We ran BEEF-vdW on Na6Nb3SbO4(PO4)6 (P1) and found that its total spin moment is 0.00 μB per formula unit. We ran r²SCAN on the lanthanum iridium sulfide LaIrS3 (Pnma) and found that its total spin moment is 0.00 μB per formula unit. We ran r2SCAN+U on the potassium copper oxide K3Cu2O5 (Cmmm) and found that its total spin moment is 0.00 μB per formula unit. We ran r²SCAN on the potassium rhenium fluoride KReF6 (Fm-3m) (remark: another spin order may be lower) and found that its total spin moment is 2.0 μB per formula unit. When LaCo2AsN (Cmcm) is calculated with HSEsol (remark: other calculations of this phase find no net moment), the total spin moment is 4.20 μB per formula unit. When Zr11Ge5O32 (P-4) is calculated with GGA-PBEsol, the total spin moment is 0.00 μB per formula unit. When the potassium uranium fluoride KUF6 (R-3) is calculated with N12 (remark: another spin order may be lower), the total spin moment is 1.00 μB per formula unit. We ran GGA-PBEsol on the iron copper oxide FeCuO (P4/nmm) (remark: not the ground state) and found that its total spin moment is 3.08 μB per formula unit.